Calculated properties

With HSE06 hybrid DFT, we obtain for a configurationally random alloy of ScₓIn₁₋ₓNbO₄ (x = 0.35) (P2/c) a separation between the VBM and the conduction-band edge close to wave vector (0.44, 0, 0.47) of 5.25 eV, a separation between the VBM and the conduction-band edge close to wave vector (0.49, 0.5, 0.25) of 5.40 eV and a separation between the VBM and the conduction-band edge close to wave vector (0.37, 0, 0.05) of 5.42 eV. With r2SCAN meta-GGA, we obtain for Ba₃Pd₂Zn₂ (Immm) an elastic stiffness C44 of 16.8 GPa, an elastic stiffness C55 of 11.8 GPa and an elastic stiffness C66 of 14.2 GPa. With r2SCAN+rVV10, we obtain for FrKNaSb (P3̄m1) an electron effective mass m* of 0.16 m₀. Calculations on a Br_Te center in indium monotelluride (InTe) (R3̄m) with HSE06 hybrid DFT (remark: further charges may be stable) yield a (+/-) level relative to the valence band maximum of 0.87 eV and a (+/-) level's depth below the conduction band minimum of 0.09 eV. Calculations on NaCrBr₄ (C2/m) with r2SCAN+U+rVV10 yield a heat of formation of -1.21 eV per atom. Calculations on Ba₂CdTeO₆ (R3̄) with LDA (VWN) (remark: doubtful) yield a m_h* (harmonic average over directions) of 1.480 m₀. With r2SCAN+rVV10, against HSE06's band edges, we obtain for a Fᵢ center in Cd₄Te₂SeS (I4̄2m) a donor ionisation energy (E_C − E_D) of 1.29 eV. Measurements on BiB3O6 (α, C2) find a static permittivity of 12 (single crystal, 298 K, component eps11, constant stress). With r2SCAN meta-GGA, we obtain for β-bismuth triborate (P2₁/c) a static ε_r of 15.4. Calculations on SrPdAs (I4₁md) with r2SCAN meta-GGA yield an ε_2^inter(3 eV) of 6.6 and an ε_2^inter(5 eV) of 6.2. With r2SCAN meta-GGA, we obtain for Ti₅CuGa₃ (P6₃/mcm) a density of electronic states at ε_F of 0.73 per eV per atom. Calculations on the cubic Cu(111)/tetragonal PdS(110) interface with r2SCAN+rVV10 with HSE06 band edges (remark: this method failed a lab check: a barrier's change between two metals on one substrate) yield a barrier height Φ_Bn of -0.184 eV and a barrier height Φ_Bp of 1.07 eV. With r2SCAN meta-GGA, we obtain for Sc₂HfCo₉ (R3̄m) a density of states at the Fermi level with spin-orbit coupling of 1.13 per eV per atom and an atomization energy per atom with SOC of 4.83 eV per atom.